Within AFQMC on cohesion (against r2SCAN+rVV10), LiAlSnS4 in I-4 is found to have an AFQMC correction to E_coh of -0.02 eV atom⁻¹.